Thulium incorporated on the cesium sublattice in anti-CdCl2-type Cs₂O (growth conditions giving the lowest defect formation energy) was studied in r2SCAN+rVV10 with HSE06 band edges (remark: further charges may be stable), where its formation energy in the +2 charge state with the Fermi level at the valence band maximum equals -1.44 eV and its formation energy in the 0 charge state with the Fermi level at the valence band maximum equals 1.68 eV.
In on Cd's site in Ba3CdTa2O9 in P-3m1 (in the growth that favours it most) was studied in r2SCAN with HSE06 band edges, where its formation energy in the +1 charge state with the Fermi level at the valence band maximum equals -3.35 eV and its formation energy in the -1 charge state with the Fermi level at the valence band maximum equals 6.64 eV.
Within r2SCAN with HSE06 band edges, a titanium vacancy defect in triclinic ordered Hf₀.₇₅Ti₀.₂₅O₂ in P1̄ (growth conditions giving the lowest defect formation energy) (remark: further charges may be stable) is found to have a formation energy in the +1 charge state with the Fermi level at the valence band maximum of 5.24 eV, a formation energy in the 0 charge state with the Fermi level at the valence band maximum of 5.81 eV, a formation energy in the -1 charge state with the Fermi level at the valence band maximum of 7.74 eV, a formation energy in the -2 charge state with the Fermi level at the valence band maximum of 9.68 eV, a formation energy in the -3 charge state with the Fermi level at the valence band maximum of 11.31 eV and a formation energy in the -4 charge state with the Fermi level at the valence band maximum of 13.29 eV.
A sodium antisite on the potassium site in orthorhombic potassium sodium sulfide KNaS in Pnma (growth conditions giving the lowest defect formation energy) was studied in r2SCAN with HSE06 band edges, where its formation energy in the 0 charge state with the Fermi level at the valence band maximum equals 0.20 eV.
A strontium vacancy defect in hexagonal Sr₃SbBO₃ in P6₃/mmc (Wyckoff position 2b at (0, 0, 0.25), most favourable chemical potential limit for the defect) was studied in r2SCAN with HSE06 band edges (remark: further charges may be stable), where its formation energy in the -1 charge state with the Fermi level at the valence band maximum equals 3.04 eV and its formation energy in the -2 charge state with the Fermi level at the valence band maximum equals 3.85 eV.
Within r2SCAN with HSE06 band edges, Pt vacancy in CaPt3O6 in Cmmm (site 2b at 0.5 0 0, in the growth that favours it most) (remark: further charges may be stable) is found to have a formation energy in the -2 charge state with the Fermi level at the valence band maximum of 2.96 eV.
N on S's site in RhSnS in P21/c (in the growth that favours it most) was studied in r2SCAN with HSE06 band edges, where its formation energy in the +1 charge state with the Fermi level at the valence band maximum equals 3.56 eV, its formation energy in the 0 charge state with the Fermi level at the valence band maximum equals 3.57 eV and its formation energy in the -1 charge state with the Fermi level at the valence band maximum equals 3.71 eV.
A native arsenic interstitial in zinc blende GaAs (growth conditions giving the lowest defect formation energy) was studied in r2SCAN with HSE06 band edges, where its formation energy in the -3 charge state with the Fermi level at the valence band maximum equals 8.10 eV.
Within r2SCAN with HSE06 band edges, a sulfur antisite on the germanium site in tetragonal GeS₂ in I4̄2d (growth conditions giving the lowest defect formation energy) is found to have a formation energy in the +2 charge state with the Fermi level at the valence band maximum of 0.81 eV, a formation energy in the +1 charge state with the Fermi level at the valence band maximum of 1.35 eV, a formation energy in the 0 charge state with the Fermi level at the valence band maximum of 2.42 eV, a formation energy in the -1 charge state with the Fermi level at the valence band maximum of 4.59 eV and a formation energy in the -2 charge state with the Fermi level at the valence band maximum of 7.04 eV.
A hydrogen interstitial in tetragonal barium samarium platinum oxide BaSm₂PtO₅ in P4/mbm (growth conditions giving the lowest defect formation energy) was studied in r2SCAN with HSE06 band edges (remark: further charges may be stable), where its formation energy in the -1 charge state with the Fermi level at the valence band maximum equals 4.99 eV.
Within r2SCAN with HSE06 band edges, a selenium vacancy defect in monoclinic Ag₂Al₂Se₃S in C2 (2a site at x = 0, y = 0.71, z = 0, growth conditions giving the lowest defect formation energy) is found to have a formation energy in the +2 charge state with the Fermi level at the valence band maximum of 0.55 eV, a formation energy in the +1 charge state with the Fermi level at the valence band maximum of 2.29 eV, a formation energy in the 0 charge state with the Fermi level at the valence band maximum of 2.17 eV, a formation energy in the -1 charge state with the Fermi level at the valence band maximum of 4.25 eV and a formation energy in the -2 charge state with the Fermi level at the valence band maximum of 6.86 eV.
Sulfur incorporated on the nitrogen sublattice in alpha-NaFeO2-type SrHfN₂ in R3̄m (growth conditions giving the lowest defect formation energy) was studied in r2SCAN with HSE06 band edges, where its formation energy in the +1 charge state with the Fermi level at the valence band maximum equals 1.24 eV and its formation energy in the 0 charge state with the Fermi level at the valence band maximum equals 2.43 eV.
Within r2SCAN with HSE06 band edges, C on O's site in BaBPO5 in P3221 (site 6c at 0.14 0.32 0.96, in the growth that favours it most) is found to have a formation energy in the +1 charge state with the Fermi level at the valence band maximum of 1.44 eV, a formation energy in the -1 charge state with the Fermi level at the valence band maximum of 7.55 eV and a formation energy in the -2 charge state with the Fermi level at the valence band maximum of 12.48 eV.
Within r2SCAN with HSE06 band edges, a hydrogen interstitial in chalcopyrite CuAlS₂ in I4̄2d (growth conditions giving the lowest defect formation energy) (remark: further charges may be stable) is found to have a formation energy in the +1 charge state with the Fermi level at the valence band maximum of 0.83 eV, a formation energy in the 0 charge state with the Fermi level at the valence band maximum of 2.20 eV and a formation energy in the -1 charge state with the Fermi level at the valence band maximum of 3.44 eV.
Interstitial H in CaTe2O5 in P21/c (in the growth that favours it most) was studied in r2SCAN with HSE06 band edges, where its formation energy in the +1 charge state with the Fermi level at the valence band maximum equals -1.71 eV, its formation energy in the 0 charge state with the Fermi level at the valence band maximum equals 1.98 eV and its formation energy in the -1 charge state with the Fermi level at the valence band maximum equals 4.88 eV.
Oxygen incorporated on the phosphorus sublattice in trigonal rubidium sodium zinc phosphide RbNaZn₂P₂ in P3̄m1 (growth conditions giving the lowest defect formation energy) was studied in r2SCAN with HSE06 band edges, where its formation energy in the +1 charge state with the Fermi level at the valence band maximum equals 1.69 eV.
Within r2SCAN with HSE06 band edges, niobium incorporated on the hafnium sublattice in perovskite SrHfS₃ (growth conditions giving the lowest defect formation energy) (remark: further charges may be stable) is found to have a formation energy in the +1 charge state with the Fermi level at the valence band maximum of -0.56 eV, a formation energy in the 0 charge state with the Fermi level at the valence band maximum of 0.96 eV, a formation energy in the -1 charge state with the Fermi level at the valence band maximum of 2.86 eV, a formation energy in the -2 charge state with the Fermi level at the valence band maximum of 5.08 eV and a formation energy in the -3 charge state with the Fermi level at the valence band maximum of 8.30 eV.
Within r2SCAN with HSE06 band edges, carbon incorporated on the oxygen sublattice in orthorhombic Sm(SeO₃)Cl in Pnma (Wyckoff 4c, x = 0.25, y = 0.25, z = 0.81, at equilibrium with the competing phases the host would decompose into) (remark: further charges may be stable) is found to have a formation energy in the +1 charge state with the Fermi level at the valence band maximum of 2.60 eV and a formation energy in the 0 charge state with the Fermi level at the valence band maximum of 5.66 eV.
A native magnesium interstitial in monoclinic barium magnesium fluoride Ba₂Mg₃F₁₀ in C2/m (growth conditions giving the lowest defect formation energy) was studied in r2SCAN with HSE06 band edges (remark: further charges may be stable), where its formation energy in the +2 charge state with the Fermi level at the valence band maximum equals -11.59 eV, its formation energy in the +1 charge state with the Fermi level at the valence band maximum equals -3.26 eV and its formation energy in the 0 charge state with the Fermi level at the valence band maximum equals 5.43 eV.
Within r2SCAN with HSE06 band edges, N on O's site in PbB4O7 in Pmn21 (site 4b at 0.22 0.87 0.32, in the growth that favours it most) is found to have a formation energy in the +2 charge state with the Fermi level at the valence band maximum of 1.75 eV, a formation energy in the 0 charge state with the Fermi level at the valence band maximum of 2.08 eV and a formation energy in the -1 charge state with the Fermi level at the valence band maximum of 3.69 eV.
Within r2SCAN+rVV10 with HSE06 band edges, Y vacancy in YSbS3 in P21/m (in the growth that favours it most) (remark: further charges may be stable) is found to have a formation energy in the +3 charge state with the Fermi level at the valence band maximum of 1.30 eV, a formation energy in the +2 charge state with the Fermi level at the valence band maximum of 1.48 eV, a formation energy in the +1 charge state with the Fermi level at the valence band maximum of 1.60 eV, a formation energy in the -1 charge state with the Fermi level at the valence band maximum of 2.22 eV and a formation energy in the -3 charge state with the Fermi level at the valence band maximum of 2.94 eV.
Fluorine incorporated on the oxygen sublattice in monoclinic SrZn₂(AsO₄)₂ in P2₁/c (Wyckoff site 4e at 0.42, 0.21, 0.57, growth conditions giving the lowest defect formation energy) was studied in r2SCAN with HSE06 band edges, where its formation energy in the +1 charge state with the Fermi level at the valence band maximum equals -1.57 eV, its formation energy in the 0 charge state with the Fermi level at the valence band maximum equals 1.99 eV and its formation energy in the -1 charge state with the Fermi level at the valence band maximum equals 4.95 eV.
Within r2SCAN with HSE06 band edges, zinc incorporated on the gallium sublattice in tetragonal MgGa₂SiN₄ in I4̄2m (growth conditions giving the lowest defect formation energy) (remark: further charges may be stable) is found to have a formation energy in the 0 charge state with the Fermi level at the valence band maximum of 2.43 eV and a formation energy in the -1 charge state with the Fermi level at the valence band maximum of 3.38 eV.
Cu vacancy in BiCu3S3 in P212121 (site 4a at 0.13 0.36 0.91, in the growth that favours it most) was studied in r2SCAN with HSE06 band edges, where its formation energy in the 0 charge state with the Fermi level at the valence band maximum equals 0.85 eV and its formation energy in the -1 charge state with the Fermi level at the valence band maximum equals 0.92 eV.
Thulium incorporated on the gallium sublattice in corundum-type Ga₂O₃ (growth conditions giving the lowest defect formation energy) was studied in r2SCAN with HSE06 band edges, where its formation energy in the +1 charge state with the Fermi level at the valence band maximum equals 0.81 eV and its formation energy in the 0 charge state with the Fermi level at the valence band maximum equals 1.58 eV.
Within r2SCAN with HSE06 band edges, an oxygen vacancy defect in orthorhombic Ca₂BiO₂(AsO₄) in Cmc2₁ (Wyckoff position 8b at (0.15, 0.5, 0.75), most favourable chemical potential limit for the defect) (remark: further charges may be stable) is found to have a formation energy in the +2 charge state with the Fermi level at the valence band maximum of -2.64 eV, a formation energy in the +1 charge state with the Fermi level at the valence band maximum of -0.23 eV and a formation energy in the 0 charge state with the Fermi level at the valence band maximum of 2.11 eV.
F on Se's site in Mg2ZnSe2S in Cmc21 (in the growth that favours it most) was studied in r2SCAN with HSE06 band edges, where its formation energy in the +1 charge state with the Fermi level at the valence band maximum equals -0.57 eV, its formation energy in the 0 charge state with the Fermi level at the valence band maximum equals 2.09 eV and its formation energy in the -1 charge state with the Fermi level at the valence band maximum equals 5.05 eV.
Nitrogen incorporated on the selenium sublattice in tetragonal silver beryllium tin selenide Ag₂BeSnSe₄ in I4̄2m (growth conditions giving the lowest defect formation energy) was studied in r2SCAN+rVV10 with HSE06 band edges, where its formation energy in the 0 charge state with the Fermi level at the valence band maximum equals 3.11 eV and its formation energy in the -1 charge state with the Fermi level at the valence band maximum equals 3.16 eV.
Within r2SCAN with HSE06 band edges, fluorine incorporated on the oxygen sublattice in alpha-Bi₂Ti₄O₁₁ (Wyckoff position 8f (0.18, 0.26, 0.72), at the chemical potential limit most favorable to the defect) (remark: further charges may be stable) is found to have a formation energy in the +1 charge state with the Fermi level at the valence band maximum of -2.25 eV and a formation energy in the 0 charge state with the Fermi level at the valence band maximum of 1.29 eV.
Within r2SCAN+rVV10 with HSE06 band edges, tin incorporated on the bismuth sublattice in monoclinic BiSbTe₃ in P2/m (growth conditions giving the lowest defect formation energy) is found to have a formation energy in the 0 charge state with the Fermi level at the valence band maximum of 0.27 eV and a formation energy in the -1 charge state with the Fermi level at the valence band maximum of 0.28 eV.
Within r2SCAN+rVV10 with HSE06 band edges, carbon incorporated on the arsenic sublattice in chalcopyrite CdGeAs₂ (growth conditions giving the lowest defect formation energy) is found to have a formation energy in the 0 charge state with the Fermi level at the valence band maximum of 2.75 eV and a formation energy in the -1 charge state with the Fermi level at the valence band maximum of 2.77 eV.
B vacancy in KZn2(BO3)Cl2 in R32 (in the growth that favours it most) was studied in r2SCAN with HSE06 band edges, where its formation energy in the +3 charge state with the Fermi level at the valence band maximum equals 3.21 eV, its formation energy in the +2 charge state with the Fermi level at the valence band maximum equals 2.38 eV, its formation energy in the +1 charge state with the Fermi level at the valence band maximum equals 3.08 eV, its formation energy in the 0 charge state with the Fermi level at the valence band maximum equals 5.16 eV, its formation energy in the -1 charge state with the Fermi level at the valence band maximum equals 7.48 eV and its formation energy in the -2 charge state with the Fermi level at the valence band maximum equals 10.41 eV.